Computed values

At the DFT (r2SCAN) level, AgCu$_3$Ti$_4$O$_{12}$ (space group Im-3) shows a shear modulus G of 104 GPa and an elastic modulus (E) of 271 GPa.

At the r2SCAN+U level, TmCrO$_4$ (space group I4$_1$22) shows a vibrational free energy at 50 K of 70 meV per atom, a vibrational free energy at 100 K of 68 meV per atom, a vibrational free energy at 200 K of 58 meV per atom, a vibrational free energy at 298 K of 41 meV per atom, a vibrational free energy at 600 K of -48 meV per atom and a vibrational free energy at 1000 K of -221 meV per atom.